Computed values

* HgZnTe2 (Pmc21): r2SCAN+rVV10 mean net atomic charge of Hg from Bader analysis 0.17 e, mean net atomic charge of Zn from Bader analysis 0.60 e, mean net atomic charge of Te from Bader analysis -0.39 e
* AgRh2F11 (I4/mcm): DFT-r2SCAN mean net atomic charge of Ag from Bader analysis 1.08 e, mean net atomic charge of Rh from Bader analysis 2.24 e, mean net atomic charge of F from Bader analysis -0.51 e